1. Ni4TiS4 (space group I-42m): r2SCAN formation energy from the elements -0.64 eV atom⁻¹
2. Hf2WGa2 (space group P4/mbm, No. 127): r2SCAN formation energy from the elements -0.40 eV atom⁻¹